DFT-HSE06 predicts that AlGa₂B₆ in R3̄m, no. 166 has a unit cell volume (hexagonal axes, 27 atoms) of 244.1 Å³ and a volume per atom of 9.042 Å³. DFT-r2SCAN gives ScMnPdPt in Pmmm a volume of the unit cell (Z = 1) of 64.32 Å³. HSE06+D3 gives gallium(II) sulfide (GaS) in R3̄m, no. 166 a unit-cell volume (hexagonal axes, 12 atoms) of 265.0 Å³ and a volume per atom of 22.08 Å³. r2SCAN+U predicts that CuMgP2O7 in P21/c has a unit cell volume (Z = 4) of 473.4 Å³ and a volume per atom of 10.76 Å³. DFT-r2SCAN predicts that Ge2Sn2S3Se in R3m (remark: doubtful: it relaxed to a cell whose proportions differ from the given one's by over 8%) has a conventional cell volume (hexagonal axes) of 583.0 Å³ and a number of atoms in the cell of 24. WC gives Ni₂W₂Si₃Ge in P4mm, no. 99 a unit cell volume (8 atoms) of 104.5 Å³ and a volume per atom of 13.06 Å³. DFT-r2SCAN gives V₄C₃ in Cmmm, no. 65 a unit cell volume of 138.0 Å³, a number of atoms in the cell of 14 and a volume per atom of 9.860 Å³. SCAN gives L12 Pt3Sc in Pm-3m a conventional cell volume (4 atoms) of 60.79 Å³. B3LYP predicts that α-magnesium antimonide has a unit cell volume (Z = 1) of 134.9 Å³. r2SCAN+rVV10 gives La₅PdSe₄ in I4/mmm, no. 139 a volume of the unit cell of 561.4 Å³, a number of formula units Z of 2 and a volume per atom of 28.07 Å³. DFT-r2SCAN predicts that Hf₂C in P4₂/mnm, no. 136 has a cell volume (6 atoms) of 97.98 Å³ and a volume per atom of 16.33 Å³. r2SCAN+D3(BJ) predicts that RbLi2AcBiSb in C2/m has a unit cell volume of 770.6 Å³ and a number of formula units Z of 4. DFT-r2SCAN predicts that SrCuSn in P6₃/mmc, no. 194 has a cell volume V (Z = 2) of 163.5 Å³. revPBE predicts that titanium beryllide (TiBe₁₂) in I4/mmm, no. 139 has a unit cell volume of 227.5 Å³, a number of formula units Z of 2 and a volume per atom of 8.750 Å³. DFT-r2SCAN predicts that KCuHfS3 in Cmcm has a volume of the conventional unit cell of 512.2 Å³ and a number of formula units Z of 4. DFT (LDA) gives WTiV₂O₈ in Cmmm, no. 65 a unit cell volume of 240.8 Å³ and a number of formula units Z of 2. DFT-r2SCAN predicts that La2Ni3MnSi4 in P-4m2 has a unit-cell volume (Z = 1) of 166.3 Å³. MACE-MPA-0 (machine-learned potential) predicts that α-cristobalite silica has a unit cell volume (12 atoms) of 186.1 Å³. DFT-HSE06 gives α-sodium molybdate a unit cell volume (Z = 8) of 758.2 Å³. MACE-MPA-0+D3(BJ) (machine-learned potential) predicts that KFeO₃ in R3̄, no. 148 has a conventional cell volume (hexagonal axes) of 428.2 Å³ and a number of atoms in the cell of 30. DFT-r2SCAN predicts that silver telluride (Ag₂Te) in P2₁2₁2₁, no. 19 has a cell volume (Z = 4) of 279.3 Å³ and a volume per atom of 23.28 Å³. r2SCANh gives ordered Mg₀.₂Zn₀.₈O in Cmc2₁, no. 36 a conventional cell volume of 469.6 Å³ and a number of atoms in the cell of 40. DFT-PBEsol predicts that SrAgCuGe₂ in I4̄m2, no. 119 has a unit cell volume of 194.8 Å³, a number of atoms in the cell of 10 and a volume per atom of 19.48 Å³. DFT-r2SCAN gives body-centered cubic niobium a cell volume V of 36.02 Å³ and a number of atoms in the cell of 2. DFT-r2SCAN predicts that MgHgZn2Te4 in Fmm2 has a unit-cell volume of 1007 Å³, a number of formula units Z of 4 and a volume per atom of 31.46 Å³. DFT-r2SCAN gives MgPt₆Sb in Fm3̄m, no. 225 a unit cell volume (Z = 4) of 506.9 Å³. MACE-MPA-0 (machine-learned potential) predicts that TiNi₂Ag in Fm3̄m, no. 225 has a unit cell volume of 219.9 Å³ and a number of atoms in the cell of 16. r2SCAN+D3(BJ) predicts that MgSc2Ti in Cmmm has a cell volume V (Z = 2) of 172.6 Å³. PET-OMat-S (machine-learned potential) predicts that Ti₂CIn in P6₃/mmc, no. 194 has a conventional cell volume of 121.7 Å³ and a number of atoms in the cell of 8. DFT-HSE06 predicts that CuAgZnSiS₄ in I4̄, no. 82 has a volume of the unit cell (16 atoms) of 313.8 Å³ and a volume per atom of 19.61 Å³. PBE0 predicts that NaBH3 in C2/m has a conventional cell volume (Z = 4) of 193.8 Å³. DFT-r2SCAN predicts that PtPd₂Ge₄ in R3̄m, no. 166 has a conventional cell volume (hexagonal axes) of 367.6 Å³ and a number of formula units Z of 3.